DFT results

SrMg11Pt [#12] was studied in r2SCAN, where its ωp equals 4.63 eV, its root mean square (RMS) electron velocity on the Fermi surface equals 5.94 ×10⁵ m/s, its resistivity–mean free path product (ρλ) equals 15.0 ×10⁻¹⁶ Ω m², its minimum plasma frequency equals 4.37 eV, its maximum plasma frequency equals 4.81 eV and its ρ × λ (best axis) equals 13.9 ×10⁻¹⁶ Ω m². Within SevenNet-0 (machine-learned potential), Cs2AlGaC4O12 [#2] is found to have an enthalpy of formation of -1.8 eV per atom. BaNiC2 [#38] was studied in HSE06 with spin–orbit coupling, where its intrinsic carrier concentration ni at T = 600 K equals 8.8e+16 cm^-3 and its intrinsic carrier concentration ni at T = 900 K equals 2.2e+18 cm^-3. ScCo2Pb [#225] was studied in PET-OMat-S (machine-learned potential), where its frequency of the lowest Γ-point optical mode (negative values denote imaginary frequencies) equals 167.5 cm⁻¹. A V_O^{×} center in corundum-type Mg4Nb2O9 (Wyckoff 6f, x = 0.29, y = 0, z = 0.25, oxygen-rich growth conditions) was studied in r2SCAN, where its formation enthalpy equals 6.1 eV. Na2UPuBr8 [#10] was studied in r2SCAN+U, where its electron DOS mass mde equals 15 m0, its effective density of states for electrons at T = 300 K equals 1.4e+21 cm^-3, its separation between the lowest conduction band and the next one of the same spin equals 0.15 eV, its energy separation to the opposite-spin conduction band minimum equals 1.72 eV, its valence-band density-of-states effective mass equals 13 m0 and its hole effective density of states (Nv) at 300 K equals 1.2e+21 cm^-3. Within SevenNet-l3i5 (machine-learned potential), ScV2 [I4/mmm] is found to have a C11 of 206.4 GPa, a C12 of 66.69 GPa, a C13 of 107.9 GPa, a C33 of 182.2 GPa and a C44 of 22.32 GPa. Cs3Fe2Cl8 [#12] was studied in r2SCAN+U+rVV10, where its g(EF) equals 0.76 per eV per atom. RbHgAsSe3 [#11] was studied in r2SCAN+rVV10, where its energy above the hull (EAH) equals 43 meV atom⁻¹, its cohesive energy equals 2.64 eV per atom, its volumetric mass density equals 5.87 g/cm^3 and its SOC-corrected formation energy equals -0.523 eV per atom. YScCr2O6 [#146] was studied in r2SCAN+U, where its magnetic moment equals 0.0 Bohr magnetons per atom. Ba2YNbO6 [C2/m] was studied in r2SCAN, where its electron occupation of the 5p subshell per barium atom equals 5.9, its VBM-referenced center of mass of the occupied Ba 5p partial DOS equals -10.62 eV, its electron occupation of the 4d subshell per yttrium atom equals 1.3, its VBM-referenced center of mass of the occupied Y 4d partial DOS equals -2.27 eV, its electron occupation of the 4d subshell per niobium atom equals 2.6 and its VBM-referenced center of mass of the occupied Nb 4d partial DOS equals -3.12 eV. WCo3Al2 [P4/mmm] was studied in r2SCAN+rVV10, where its volume equals 12 Å³/atom. Within r2SCAN, Ti4Nb3Sn [P4/mmm] is found to have a 3d-projected local density of states at the Fermi level per eV per titanium atom of 0.75, a 4d-projected local density of states at the Fermi level per eV per niobium atom of 0.68, a 5s-projected local density of states at the Fermi level per eV per tin atom of 0.020 and a 5p-projected local density of states at the Fermi level per eV per tin atom of 0.19. Within r2SCAN+rVV10, Be2Sn2As3P [#5] is found to have a shear modulus μ of 49 GPa and an elastic modulus of 120 GPa. Within r2SCAN, Y2FeC4 [Ibam] is found to have a Δa/a (%) per 1% ΔV/V of 0.19, an axial strain εb (%) at a volume strain of 1% of 0.52 and a percentage lattice strain Δc/c at 1% volume dilatation of 0.29. A two-dimensional crystal of TaSSe (uniaxially strained by +3% along a shortest lattice vector) was studied in LDA, where its theoretical Eg equals 0.0 eV. Within r2SCAN, Ca2IrSi3 [#69] is found to have an unscreened intraband plasma energy of 3.53 eV, a minimum Drude plasma frequency over polarization directions of 1.62 eV, a lowest plasmon energy of 14.47 eV, an αs (opaque sample) of 50 %, a VLT (10 nm film) of 44 % and a hyperbolic bandwidth of 0.01 eV. Within r2SCAN+rVV10 with HSE06 band edges, a MoSe2/PtO2 van der Waals heterostructure is found to have a CBO (MoSe2 − PtO2) of 0.806 eV. Conduction electrons in In(NH3)(NH2)F2 [#14] was studied in r2SCAN with spin–orbit coupling, where its thermoelectric power (TEP) at 900 K with doping of 1e+18 per cubic centimetre equals -533 uV/K, its thermoelectric power (TEP) at 900 K with doping of 1e+19 per cubic centimetre equals -336 uV/K and its thermoelectric power (TEP) at 900 K with doping of 1e+20 per cubic centimetre equals -155 uV/K. Within r2SCAN+rVV10, C18H16BrN [#2] is found to have an electron effective mass of 2.60 m0. Within r2SCAN, L21 NbFe2Al (biaxially strained by +2% in the (110) plane) is found to have a theoretical Eg of 0.3 eV. Within r2SCAN+rVV10, Sb(0001) in contact with Nb2O5(110) is found to have a film–substrate separation of 2.43 Å. Within r2SCAN, gadolinium hafnate [#12] (T = 600 K) is found to have a phonon thermal conductivity in the a direction inside one 100 nm grain of 2.6 W/m-K, a κL along b in a single 100 nm grain of 2.1 W/m-K and a single-grain lattice thermal conductivity κl (c axis, 100 nm grain) of 2.3 W/m-K. Within r2SCAN+DMFT at 600 K with a fixed double counting, paramagnetic, AcNiZn2 [#63] is found to have a paramagnetic DMFT band gap of 0.0 eV, a m*/m_band (DMFT) of 1.06, an electronic specific heat coefficient γ per formula unit from dynamical mean-field theory of 4.6 mJ/(mol K²), a highest DMFT-calculated instantaneous local moment along the quantization axis of 0.88 Bohr magnetons and a largest long-lived local moment along one axis in paramagnetic DMFT of 0.03 Bohr magnetons.